DFT results

r2SCAN meta-GGA run on MgRu₂O₆ (P3̄1m) finished: heat capacity Cv at 50 K = 19.8 J/(mol K), heat capacity Cv at 100 K = 60.3 J/(mol K), heat capacity Cv at 200 K = 128.7 J/(mol K), heat capacity Cv at 298 K = 167.4 J/(mol K), heat capacity Cv at 600 K = 207.0 J/(mol K), heat capacity Cv at 1000 K = 217.8 J/(mol K)
r2SCAN meta-GGA run on β-MoSi₂ finished: heat capacity Cv at 50 K = 4.2 J/(mol K), heat capacity Cv at 100 K = 23.4 J/(mol K), heat capacity Cv at 200 K = 52.2 J/(mol K), heat capacity Cv at 298 K = 63.0 J/(mol K), heat capacity Cv at 600 K = 71.7 J/(mol K), heat capacity Cv at 1000 K = 73.5 J/(mol K) [experiment: MoSi2 (I4/mmm): heat capacity = 63.6 J/(mol K) (298 K)]
r2SCAN meta-GGA run on MgCd₃O₄ (P4̄3m) finished: heat capacity Cv at 50 K = 44.8 J/(mol K), heat capacity Cv at 100 K = 80.0 J/(mol K), heat capacity Cv at 200 K = 135.2 J/(mol K), heat capacity Cv at 298 K = 164.0 J/(mol K), heat capacity Cv at 600 K = 188.8 J/(mol K), heat capacity Cv at 1000 K = 196.0 J/(mol K)
r²SCAN+rVV10 run on Ge₂TeSe (R3m) finished: heat capacity Cv at 50 K = 45.6 J/(mol K), heat capacity Cv at 100 K = 76.8 J/(mol K), heat capacity Cv at 200 K = 92.8 J/(mol K), heat capacity Cv at 298 K = 96.4 J/(mol K), heat capacity Cv at 600 K = 98.8 J/(mol K), heat capacity Cv at 1000 K = 99.6 J/(mol K)